Computed values

Ti3Ni2Ga3 [P-62m] by r2SCAN -> nearest-neighbour bond length d(Ti–Ni) 2.51 angstrom, nearest-neighbour bond length d(Ni–Ga) 2.58 angstrom
O12 P3 Sn2 Tl1 [R-3c, rhombohedral] by r2SCAN -> nearest-neighbour bond length d(P–O) 1.53 angstrom, nearest-neighbour bond length d(Sn–O) 2.02 angstrom, nearest-neighbour bond length d(Tl–O) 2.88 angstrom